Calculated properties

| formula | space group | case | theory | remark | mean electron mass [electron masses] | experimental value |
|---|---|---|---|---|---|---|
| Na4H3Cl | Pm-3m | - | GGA-PBE | - | 0.49 | - |
| wurtzite cadmium monosulfide | - | - | GGA-PBEsol | - | 0.12 | electron mass 0.21 m_e (average weighted mass) |
| zinc-blende Si0.5Ge0.5 | - | -0.5% biaxial strain in the (001) plane | GFN1-xTB (tight binding) | - | 0.30 | - |
| HgGeSe3 | C222_1 | - | r2SCAN+rVV10 | - | 0.16 | - |
| double perovskite Ba2LuSbO6 | - | - | r²SCAN | - | 0.38 | - |
| MgCaO2 | R-3m | - | GGA-PBEsol | doubtful | 0.69 | - |
| rock-salt CaSe | Fm-3m | at 1 GPa | GGA-PBEsol | - | 0.36 | - |
| BiHgO2Br | P21/m | - | r2SCAN+D4 | - | 0.83 | - |
| rorisite (CaFCl) | P4/nmm | -3% biaxial strain in the (001) plane | GGA-PBEsol | - | 0.64 | - |
| Ga3PAs2 | Imm2 | - | r²SCAN | - | 0.06 | - |
| HfZr2TiS4O4 | C2 | - | GGA-PBEsol | doubtful | 0.54 | - |
| calcite-type ScBO3 | R-3c | - | GLLB-SC | - | 1.53 | - |
| KMg2Zn2P3 | R-3m | - | GGA-PBEsol | - | 0.43 | - |
| ordered In0.5Sc0.5N | R3m | - | r²SCAN | - | 0.22 | - |
| CaMgNiH4 | P2_13 | - | r2SCAN+rVV10, without spin-orbit coupling | - | 2.56 | - |
| LiPN2 | I-42d | +2% uniaxial strain along [100] | GGA-PBEsol | - | 0.46 | - |